At the DFT-r2SCAN level, Ba2Cu(PO4)2 [C2/m] shows a nearest-neighbour P–O distance of 1.52 Å, a nearest-neighbour Cu–O distance of 1.94 Å and a nearest-neighbour Ba–O distance of 2.63 Å.